We ran r²SCAN on Fe5Co2 in R-3m and found that its formation energy is -0.1 eV/atom.
We ran r²SCAN on LaTiSbO6 in P-31c and found that its static k value is 22.
We ran r²SCAN on TiFe2Co5 in I4/mmm, #139 and found that its volume is 12 Å^3/atom.
We ran HSE06 + SOC on n-type conduction in BaGa2SiS6 in P1, #1 and found that its Seebeck coefficient at 900 K and a carrier concentration of 1e+18 cm⁻³ is -588 μV K⁻¹, its Seebeck coefficient at 900 K and a carrier concentration of 1e+19 cm⁻³ is -392 μV K⁻¹, its Seebeck coefficient at 900 K and a carrier concentration of 1e+20 cm⁻³ is -215 μV K⁻¹ and its Seebeck coefficient at 900 K and a carrier concentration of 1e+21 cm⁻³ is -100 μV K⁻¹.
We ran GGA-PBEsol on CrCo2Ge Heusler alloy (under biaxial strain of -3% in the (110) plane) and found that its magnetic moment per atom is 1.0 Bohr magnetons per atom.
We ran r²SCAN + SOC on ScMgCo in Cmcm and found that its μ_orb of Sc (spins ∥ b) is -0.005 μ_B, its μ_orb of Co (spins ∥ b) is 0.058 μ_B, its μ_orb of Sc (spins ∥ a) is -0.004 μ_B and its μ_orb of Co (spins ∥ a) is 0.049 μ_B.
When Cs3Sn2Br3Cl4 in Immm, #71 is calculated with HSE, the calculated E_g (direct) is 1.39 eV, the calculated energy gap including spin-orbit interaction is 1.25 eV and the calculated lowest direct energy gap with spin–orbit effects is 1.25 eV.
When RbCuPS4 in I4/mcm is calculated with r²SCAN+rVV10, the VBM-referenced center of mass of the occupied S 3p partial DOS is -3.18 eV.
When ZrNi4Al2 in P21/m is calculated with r²SCAN, the electronic density of states at the Fermi level N(E_F) is 0.51 per eV per atom.
We ran r²SCAN on LaGeSi in Immm, #71 and found that its resistivity–mean free path product along the worst axis is 27.7 ×10⁻¹⁶ Ω m².
When VWBC in Pmn21, #31 ((1+1) SL) is calculated with SCAN (remark: doubtful: it includes the strain energy of another functional's geometry), the formation energy is 0.0 eV/atom.
When MoIr in P4/mmm, #123 is calculated with optPBE-vdW, the calculated energy gap is 0.0 eV. Experiment gives MoIr (Pmma) a band gap of 0 eV (a metal, no gap).
We ran r²SCAN on BaBi2O6 in P-31m, #162 and found that its directionally averaged high-frequency permittivity is 4.00, its orientationally averaged static dielectric constant ε(0) is 11.4, its mean energy ⟨ħω⟩ of the polar phonon modes is 45 meV and its mean phonon frequency is 37 meV.
We ran r²SCAN on dilute-limit Ru incorporation in MoN (molybdenum mononitride) in P63/mmc, #194 (remark: it replaces Mo) and found that its dissolution enthalpy under solute-saturated conditions is 1.84 eV and its solute relaxation volume is -0.4 Å³ per solute atom.
We ran r²SCAN+rVV10 on CaRhBi3 in Amm2, #38 and found that its average QTAIM atomic volume of Ca is 15.1 Å3, its average QTAIM atomic volume of Rh is 21.9 Å3 and its average QTAIM atomic volume of Bi is 33.2 Å3.
We ran r²SCAN on ScPd2Zn9 in R-3m, #166 and found that its ε_2 at 0.5 eV excluding the intraband (Drude) term is 64, its ε_2 at 0.75 eV excluding the intraband (Drude) term is 75, its ε_2 at 1 eV excluding the intraband (Drude) term is 56, its ε_2 at 1.25 eV excluding the intraband (Drude) term is 41, its ε_2 at 1.5 eV excluding the intraband (Drude) term is 28 and its ε_2 at 2 eV excluding the intraband (Drude) term is 21.
We ran r²SCAN shifted to the HSE06 gap on Sr3Si4 in P42/mnm, #136 and found that its long-wavelength index of refraction is 4.13, its electronic part of the relative permittivity (ε_el) is 17.1, its RI at 589 nm is 3.71, its birefringence Δn at long wavelengths is 0.125, its birefringence at a wavelength of 589 nm is 0.041 and its optical absorption edge at 1 μm⁻¹ (direct transitions only) is 0.65 eV.
We ran r²SCAN+rVV10 on LaRhSb in P63/mmc, #194 and found that its reflectivity at 450 nm is 44 %, its reflectivity at 550 nm is 35 %, its reflectivity at 633 nm is 47 % and its reflectivity at 650 nm is 47 %.
We ran HSE on the (111) facet of FeAl3 (iron trialuminide) in P42/mnm, #136 (Al termination above 2 Al, from the bulk band edges) and found that its valence band maximum below the vacuum level is 4.7 eV.
We ran r²SCAN on ScNi4P2 in P42/mnm, #136 and found that its plasma energy is 2.82 eV, its rms band velocity at the Fermi level is 2.33 ×10⁵ m/s, its interconnect figure of merit ρλ is 16.1 ×10⁻¹⁶ Ω m², its lowest Drude plasma frequency is 2.55 eV, its maximum plasma frequency is 3.29 eV and its best-axis ρλ is 12.1 ×10⁻¹⁶ Ω m².
When Sn3Ge2C7 in P3m1, #156 is calculated with r²SCAN, the DOS within ~0.4 eV of E_F is 0.052 states/eV per atom.
We ran r²SCAN on Pt2AgAu in R-3m, #166 and found that its Pt-5d N(E_F) per eV per Pt atom is 0.59, its Ag-4d N(E_F) per eV per Ag atom is 0.045 and its Au-5d N(E_F) per eV per Au atom is 0.081.
We ran r²SCAN on Co2Zr2TaN5 in C2/m, #12 and found that its formation energy is -1.1 eV/atom.
We ran r²SCAN+rVV10 on KAsS3 in P21 and found that its energy above the convex hull is 0.0 meV/atom, its atomization energy per atom is 3.27 eV/atom and its D_calc is 2.69 g/cc.
We ran r²SCAN+rVV10 on KAg2SbBr8 in P-1, #2 and found that its volume is 31 Å^3/atom.
When a-SiBNaAlOx (Si:B:Na:Al = 50:22:18:10) is calculated with r²SCAN with HSE06's shift (remark: a learned potential made the glass), the calculated Tauc optical gap is 6.78 eV and the refractive index at a wavelength of 633 nm is 1.463.
We ran HISS on Ba2SeH2 in I4/mmm (-1% biaxial strain in the (100) plane) and found that its lowest optical phonon frequency at Γ (imaginary shown as negative) is 75.27 cm⁻¹.
When a terbium substitutional on lithium (TbLi) in Li5ReO6 in C2/m, #12 (Wyckoff site 4g, x = 0, y = 0.32, z = 0, growth conditions minimizing the defect's E_form) is calculated with r²SCAN with HSE06 band edges (remark: further charges may be stable), the defect formation energy of the +2 charge state for E_F at the valence band edge is -4.95 eV and the defect formation energy of the +1 charge state for E_F at the valence band edge is -2.46 eV.
When Ba2InO3Cl in P4/nmm, #129 is calculated with r²SCAN, the energy above the convex hull is 0.0 meV/atom, the atomization energy per atom is 4.91 eV/atom and the D_calc is 5.80 g/cc.
We ran r²SCAN on SmRu4B4 in I41/acd, #142 and found that its reflectivity at 450 nm is 53 %, its reflectivity at 550 nm is 56 %, its reflectivity at 633 nm is 57 % and its reflectivity at 650 nm is 57 %.
When Sb in place of P at the interface of Au(001) on InP(001) (1.43×10¹⁴ per cm²) is calculated with HSE (remark: an idealized interface; the same calculation in r2SCAN failed its lab check on Si and Ge), the Φ_Bn is 0.43 eV and the p-type SBH is 0.92 eV.
When a magnesium substitutional on indium (MgIn) in In(NO3)3 (indium nitrate) in Cc, #9 (at the chemical potentials of the host's decomposition phases) is calculated with r²SCAN with HSE06 band edges (remark: further charges may be stable), the defect formation energy of the 0 charge state for E_F at the valence band edge is 1.60 eV and the defect formation energy of the -1 charge state for E_F at the valence band edge is 3.06 eV.